DFT results

Task: estimate the DFT (r2SCAN) result for Na3Y3B4O12 [P6_3mc, hexagonal].
Answer: wavenumber of the most intense infrared band 1326 cm-1, integrated intensity of the strongest infrared absorption band 4660 km/mol, sum of IR intensities 17364 km/mol and maximum polar-mode LO frequency ωLO 1409 cm-1

Task: estimate the r²SCAN+U shifted to the HSE06 gap result for WMnLi4O6 [C2, monoclinic].
Answer: RI at 589 nm (close to the ab-plane normal) 2.04, RI at 589 nm (along b) 2.15 and principal refractive index at 589 nm (4° from a) 2.19